DFT results

- K$_2$TaNbO$_6$ (space group Cm, No. 8), tantalum-site hafnium (HfTa), 1 in 4: DD-RSH-CAM (remark: doubtful) net spin magnetization integrated over the cell 1 μB